Computed values

With r2SCAN+rVV10 shifted to the HSE06 gap, we obtain for WO(P2O7) in C2/m a refractive index extrapolated to infinite wavelength of 1.87, an ε_inf of 3.48, a refractive index at 589 nm of 1.91, a Δn(λ → ∞) of 0.105, a birefringence Δn at 589 nm of 0.107 and a V-number of 27. Calculations on Fr2SeF6 in P-3m1 with r2SCAN shifted to the HSE06 gap yield a refractive index extrapolated to infinite wavelength of 1.67, an ε_inf of 2.79, a refractive index at 589 nm of 1.70, a Δn(λ → ∞) of 0.013, a birefringence Δn at 589 nm of 0.012 and a V-number of 38. With r2SCAN shifted to the HSE06 gap, we obtain for Rb3PbMg2F9 in P-3m1 a refractive index extrapolated to infinite wavelength of 1.53, an ε_inf of 2.35, a refractive index at 589 nm of 1.55, a Δn(λ → ∞) of 0.003, a birefringence Δn at 589 nm of 0.002 and a V-number of 58. Calculations on C10H11ClO4S in P21 with r2SCAN+rVV10 shifted to the HSE06 gap yield a refractive index extrapolated to infinite wavelength of 1.71, an ε_inf of 2.93, a refractive index at 589 nm of 1.74, a Δn(λ → ∞) of 0.059, a birefringence Δn at 589 nm of 0.061 and a V-number of 31. Calculations on CaMo(PO4)2 in C2/m with r2SCAN+U shifted to the HSE06 gap yield a refractive index extrapolated to infinite wavelength of 1.84, an ε_inf of 3.38, a refractive index at 589 nm of 1.90, a Δn(λ → ∞) of 0.135, a birefringence Δn at 589 nm of 0.190 and an energy at which direct absorption first reaches 1 per micrometre of 3.06 eV. Calculations on CaAgCrCl6 in P-31c with r2SCAN+U shifted to the HSE06 gap yield a refractive index extrapolated to infinite wavelength of 1.90, an ε_inf of 3.61, a refractive index at 589 nm of 1.97, a Δn(λ → ∞) of 0.009, a birefringence Δn at 589 nm of 0.005 and a V-number of 16. With r2SCAN+rVV10 shifted to the HSE06 gap, we obtain for Cs5AgAs2 in R-3m a refractive index extrapolated to infinite wavelength of 2.57, an ε_inf of 6.62, a refractive index at 589 nm of 3.27, a Δn(λ → ∞) of 0.239, a birefringence Δn at 589 nm of 0.489 and an energy at which direct absorption first reaches 1 per micrometre of 1.93 eV. With r2SCAN+rVV10 shifted to the HSE06 gap, we obtain for Cs2KDyCl6 in Fm-3m (remark: 4f levels left out) a refractive index extrapolated to infinite wavelength of 1.63, an ε_inf of 2.67, a refractive index at 589 nm of 1.66, a V-number of 45, an energy at which direct absorption first reaches 1 per micrometre of 6.79 eV and a computed offset of the absorption onset above the band gap of 0.17 eV. Calculations on Sr2ZnAs2 in Cmc21 with r2SCAN+rVV10 shifted to the HSE06 gap yield a refractive index extrapolated to infinite wavelength of 2.99, an ε_inf of 8.95, a refractive index at 589 nm of 3.52, a Δn(λ → ∞) of 0.025, a birefringence Δn at 589 nm of 0.164 and an energy at which direct absorption first reaches 1 per micrometre of 1.40 eV. With r2SCAN shifted to the HSE06 gap + spin-orbit coupling, we obtain for K2Sc2ZrTe6 in C2/m a refractive index extrapolated to infinite wavelength of 2.92, an ε_inf of 8.51, a refractive index at 589 nm of 3.32, a Δn(λ → ∞) of 0.558, a birefringence Δn at 589 nm of 0.589 and an energy at which direct absorption first reaches 1 per micrometre of 1.20 eV. Calculations on LaCuSnS3 in P21/m with r2SCAN shifted to the HSE06 gap yield a refractive index extrapolated to infinite wavelength of 2.68, an ε_inf of 7.16, a refractive index at 589 nm of 2.95, a Δn(λ → ∞) of 0.070, a birefringence Δn at 589 nm of 0.052 and an energy at which direct absorption first reaches 1 per micrometre of 2.59 eV. With r2SCAN+rVV10 shifted to the HSE06 gap, we obtain for Cs2RbPuCl6 in P21/c a refractive index extrapolated to infinite wavelength of 1.57, an ε_inf of 2.48, a refractive index at 589 nm of 1.59, a Δn(λ → ∞) of 0.009, a birefringence Δn at 589 nm of 0.010 and a V-number of 58.